First-principles data

crystal & space group & theory & remark & result \\
\hline
dolomite-type CaSn(BO$_3$)$_2$ & - & DFT (r2SCAN) & - & unit cell volume (hexagonal axes) 330.6 Å³; number of formula units Z 3; volume per atom 11.02 Å³ \\
Zn$_2$Si$_2$PAs$_3$ & C2 & DFT (LDA) & - & unit cell volume (16 atoms) 321.2 Å³; volume per atom 20.08 Å³ \\
Li$_2$SnGe$_2$O$_7$ & C2/c & DFT (r2SCAN) & - & unit cell volume (48 atoms) 536.2 Å³ \\
MoBeB$_4$ & P6/mmm & DFT (PBE) & - & unit cell volume (6 atoms) 48.36 Å³; volume per atom 8.060 Å³ \\
δ-TaN & Fm$\bar{3}$m & optB88-vdW & - & unit cell volume (8 atoms) 85.33 Å³ \\
C$_{22}$H$_{12}$Te$_4$ & P$\bar{1}$ & HSE06+D3(BJ) & doubtful: the cell isn't fully relaxed & unit cell volume 940.0 Å³; number of atoms in the cell 76 \\
FeGe$_2$ & I4/mcm & vdW-DF2 & - & unit cell volume (Z = 4) 195.7 Å³ \\
MnCoP & Pnma & MACE-MPA-0 (machine-learned potential) & - & unit cell volume 135.2 Å³; number of formula units Z 4 \\
MgMnRu$_4$Ga$_2$ & P4/mmm & GAM & doubtful & unit cell volume (8 atoms) 113.2 Å³ \\
RbLiWO$_4$ & I$\bar{4}$ & DFT (r2SCAN) & - & unit cell volume 261.1 Å³; number of atoms in the cell 14 \\
La6N5F & C2/m & DFT (r2SCAN) & - & unit cell volume (Z = 2) 442.8 Å³; volume per atom 18.45 Å³ \\
SrClF & P-62m & DFT (r2SCAN) & - & unit cell volume 175.1 Å³; number of formula units Z 3 \\
GeBi$_3$SbSe$_7$ & P3m1 & rev-vdW-DF2 & - & unit cell volume 338.4 Å³; number of atoms in the cell 12; volume per atom 28.20 Å³ \\
defect chalcopyrite HgGa$_2$S$_4$ & - & DFT (r2SCAN) & - & unit cell volume (Z = 2) 320.2 Å³ \\
HfSn$_2$TiS$_8$ & C2/m & hybrid DFT (HSE06) & - & unit cell volume (24 atoms) 541.8 Å³ \\
Lu$_2$(BO$_3$)F$_3$ & R32 & hybrid DFT (HSE06) & - & unit cell volume (hexagonal axes, 27 atoms) 352.4 Å³; volume per atom 13.05 Å³ \\
WAlN$_2$ & P3m1 & DFT (LDA) & - & unit cell volume (4 atoms) 43.40 Å³; volume per atom 10.85 Å³ \\
HgCdSTe & R3m & DFT (PBE) & - & unit cell volume (hexagonal axes) 373.7 Å³; number of formula units Z 3 \\
SrP$_3$ & C2/m & LAK & - & unit cell volume (16 atoms) 367.7 Å³ \\
Mo2CrNiN & P4/mmm & MACE-MPA-0 (machine-learned potential) & - & unit cell volume 62.48 Å³; number of atoms in the cell 5 \\
hexagonal perovskite Ba$_5$Ta$_4$O$_{15}$ & - & r2SCAN0 & - & unit cell volume 340.6 Å³; number of atoms in the cell 24 \\
Na$_2$SrPbS$_4$ & I$\bar{4}$2m & DFT (r2SCAN) & - & unit cell volume 416.1 Å³; number of atoms in the cell 16; volume per atom 26.01 Å³ \\
Y$_6$Ru$_5$Cu & Cmmm & DFT (r2SCAN) & - & unit cell volume 472.3 Å³; number of formula units Z 2 \\
MnFeIr$_6$Al$_4$ & C2/m & DFT (r2SCAN) & - & unit cell volume (24 atoms) 325.2 Å³; volume per atom 13.55 Å³ \\
Sr2PtZn & P21/m & DFT (r2SCAN) & - & unit cell volume 228.7 Å³; number of atoms in the cell 8 \\
ErVO4 & I41/amd & DFT (r2SCAN) & - & unit cell volume (24 atoms) 310.6 Å³ \\
PdPtTeO6 & P312 & DFT (r2SCAN) & - & unit cell volume (9 atoms) 107.5 Å³; volume per atom 11.94 Å³ \\
RbLaO$_2$ & R$\bar{3}$m & DFT (PBE) & - & unit cell volume (hexagonal axes) 242.3 Å³; number of atoms in the cell 12 \\
ScZrTaB6 & Amm2 & DFT (r2SCAN) & - & unit cell volume (18 atoms) 174.6 Å³; volume per atom 9.700 Å³ \\
Ti$_3$VCr$_2$N$_6$ & C2/m & DFT (r2SCAN) & - & unit cell volume (24 atoms) 222.0 Å³ \\
L10 PdAu & P4/mmm & DFT (r2SCAN) & - & unit cell volume (2 atoms) 32.32 Å³; volume per atom 16.16 Å³ \\
Ga$_2$Te$_3$ & R$\bar{3}$m & DFT (LDA) & - & unit cell volume (hexagonal axes, Z = 3) 382.1 Å³; volume per atom 25.47 Å³ \\